Task: estimate the vdW-DF3-opt1 result for orthorhombic NNi2Si2Sr (Fmmm).
Answer: unit-cell volume (24 atoms) 345.4 Å³

Task: estimate the mBEEF result for tetragonal Al2CuW (P4/mmm).
Answer: unit-cell volume (4 atoms) 55.33 Å³ and volume per atom 13.83 Å³

Q: What does GGA-PBEsol give for rhombohedral Cd4HgS5 (R3m)?
A: The unit-cell volume (hexagonal axes) is 748.6 Å³ and the number of formula units Z is 3.

Task: estimate the r²SCAN result for tetragonal GaMg3 (I4/mmm).
Answer: unit-cell volume (8 atoms) 162.2 Å³

Q: What does r²SCAN give for orthorhombic Co3W (Pmmn)?
A: The unit-cell volume is 91.36 Å³, the number of atoms in the cell is 8 and the volume per atom is 11.42 Å³.

Q: What does rev-vdW-DF2 give for tetragonal O2P3Se3 (I4/mmm)?
A: The unit-cell volume is 522.7 Å³, the number of formula units Z is 4 and the volume per atom is 16.33 Å³.

Task: estimate the r²SCAN result for monoclinic HN2Zr4 (C2/m).
Answer: unit-cell volume (Z = 2) 195.9 Å³

Task: estimate the MACE-MPA-0 (machine-learned potential) result for orthorhombic GaO8Pb4Ta (Cmmm).
Answer: unit-cell volume (Z = 2) 418.6 Å³

Task: estimate the r²SCAN result for tetragonal AgCd2Ir2Mg (I4mm).
Answer: unit-cell volume (Z = 4) 400.6 Å³ and volume per atom 16.69 Å³

Task: estimate the vdW-DF3-opt1 result for rhombohedral AgLa2Rh3 (R-3m).
Answer: unit-cell volume (hexagonal axes) 345.1 Å³ and number of formula units Z 3

Task: estimate the PET-OMAD-S+D3(BJ) (machine-learned potential) result for trigonal SSeW (P-3m1).
Answer: unit-cell volume 106.1 Å³ and number of atoms in the cell 6

Q: What does MACE-MPA-0+D3(BJ) (machine-learned potential) give for monoclinic In2N7Sc4Y (Cm)?
A: The unit-cell volume (Z = 2) is 337.8 Å³.

Task: estimate the r²SCAN result for rhombohedral Mo3N2 (R-3c).
Answer: unit-cell volume (hexagonal axes) 339.9 Å³ and number of atoms in the cell 30

Task: estimate the r²SCAN result for tetragonal BaBiBrI2Sr2 (P4/mmm).
Answer: unit-cell volume 313.0 Å³, number of formula units Z 1 and volume per atom 44.71 Å³

Q: What does PET-MAD-S 1.6 (machine-learned potential) give for N-phase NaNbO3?
A: The unit-cell volume (hexagonal axes) is 358.0 Å³, the number of atoms in the cell is 30 and the volume per atom is 11.93 Å³.

Task: estimate the GGA-PBEsol result for rhombohedral LuNaO2 (R-3m).
Answer: unit-cell volume (hexagonal axes) 156.1 Å³ and number of atoms in the cell 12

Q: What does PET-MAD-S 1.6 (machine-learned potential) give for In5N3PAs (R3m)?
A: The unit-cell volume (hexagonal axes) is 587.1 Å³ and the number of formula units Z is 3.

Task: estimate the BLYP+U result for orthorhombic C3OTi4 (Cmmm).
Answer: unit-cell volume (Z = 2) 172.2 Å³

Task: estimate the r²SCAN result for rhombohedral N2NaNb (R-3m).
Answer: unit-cell volume (hexagonal axes) 142.9 Å³ and number of atoms in the cell 12

Q: What does BEEF-vdW give for CsCl-type AuEr?
A: The unit-cell volume is 46.14 Å³, the number of atoms in the cell is 2 and the volume per atom is 23.07 Å³.

Task: estimate the r2SCAN+rVV10 result for Tl3BaBr5 (P212121).
Answer: unit-cell volume (36 atoms) 1211 Å³

Q: What does r²SCAN give for tetragonal CePa (I41/amd)?
A: The unit-cell volume (Z = 4) is 202.7 Å³.

Q: What does PET-OMAD-S (machine-learned potential) give for trilayer nickelate La4Ni3O8?
A: The unit-cell volume is 398.8 Å³ and the number of atoms in the cell is 30.

Task: estimate the PBE+D3(BJ) result for O3-NiO2.
Answer: unit-cell volume (hexagonal axes) 98.22 Å³ and number of atoms in the cell 9

Q: What does PET-OMat-S (machine-learned potential) give for rhombohedral Co4Cu3Ni (R-3m)?
A: The unit-cell volume (hexagonal axes) is 268.1 Å³ and the number of atoms in the cell is 24.

Task: estimate the r2SCAN+rVV10 result for monoclinic Ag16RhS8Se16Sn7 (Pm).
Answer: unit-cell volume 1214 Å³ and number of atoms in the cell 48

Q: What does HSE give for triclinic LaNaO8S2 (P-1)?
A: The unit-cell volume is 305.5 Å³ and the number of atoms in the cell is 24.

Task: estimate the MACE-MPA-0 (machine-learned potential) result for Hf2VN3 (P2/m).
Answer: unit-cell volume 131.1 Å³ and number of atoms in the cell 12

Task: estimate the DFT-LDA result for orthorhombic AlGa3N3Sb (Pmm2).
Answer: unit-cell volume 121.2 Å³ and number of formula units Z 1

Q: What does r²SCAN give for tetragonal GeSn3 (I-42d)?
A: The unit-cell volume is 512.0 Å³ and the number of formula units Z is 4.

Q: What does PBEsol+D3(BJ) give for cubic BiN2PSr6 (Fm-3m)?
A: The unit-cell volume is 1020 Å³ and the number of formula units Z is 4.

Q: What does r²SCAN give for cubic SbSc (Pm-3m)?
A: The unit-cell volume is 47.44 Å³, the number of atoms in the cell is 2 and the volume per atom is 23.72 Å³.